Calculated properties

G0W0@r2SCAN gives O'3-NaNiO2 (C2/m) (start: r²SCAN) a G₀W₀(r²SCAN) bandgap of 1.13 eV, a minimum direct quasiparticle gap within a single spin channel (G_0W_0, r²SCAN starting point) of 1.43 eV, an exchange splitting of the conduction band minimum from G0W0 on top of r2SCAN of 0.00 eV and an exchange splitting of the valence band maximum from G₀W₀ on top of r²SCAN of 0.00 eV. G0W0@r2SCAN predicts that FeCrRh2O6 (R3) (start: r²SCAN) has a G₀W₀(r²SCAN) bandgap of 1.61 eV, a minimum direct quasiparticle gap within a single spin channel (G_0W_0, r²SCAN starting point) of 1.78 eV, an exchange splitting of the conduction band minimum from G0W0 on top of r2SCAN of 0.45 eV and an exchange splitting of the valence band maximum from G₀W₀ on top of r²SCAN of 0.34 eV.